Computed values

PET-OMat-S (machine-learned potential) gives the Sc₂SbSe(001) surface (Pnma, orthorhombic) (13.4 Å film) a surface energy σ of 1.01 J m⁻². r2SCAN predicts that the Mn₂Fe₂₁B₆(111) surface (Fm3̄m, cubic) (top layer 3 Fe, then 3 Fe and 3 B) has a surface energy σ of 2.46 J m⁻². r²SCAN+rVV10 predicts that the Mo₅Ru(022̄1) surface (P3̄m1, trigonal) has a surface energy σ of 3.33 J m⁻². r²SCAN+rVV10 predicts that the PdSiS₃(203̄) surface (C2/m, monoclinic) has a surface energy σ of 0.18 J m⁻². r²SCAN+U predicts that the SrCu₂O₂(100) surface (I4₁/amd, tetragonal) (remark: may be polar) has a surface energy σ of 0.96 J m⁻². r²SCAN+rVV10 predicts that the Gd(NO₃)(OH)₂(001) surface (P2₁, monoclinic) (top layer O (out of NO₂), then NO (out of NO₂) and O) has a surface energy σ of 0.42 J m⁻². r2SCAN predicts that the Ti₁₀Si₃As₃(101̄2) surface (P6̄2m, hexagonal) has a surface energy σ of 1.78 J m⁻². HSEsol gives the Rh₂AgGa₂(100) surface (P4/mbm, tetragonal) (10.6 Å film) (remark: doubtful: it includes the strain energy of another functional's geometry) a surface energy σ of 1.94 J m⁻².